Ga$_2$AlCrO$_6$ in Cmc2$_1$ | r2SCAN+U | volume of the unit cell 396.4 Å³ | number of formula units Z 4
Hf$_2$ZrVN$_4$ in Pmmm | DFT (r2SCAN) | volume of the unit cell 90.17 Å³ | number of formula units Z 1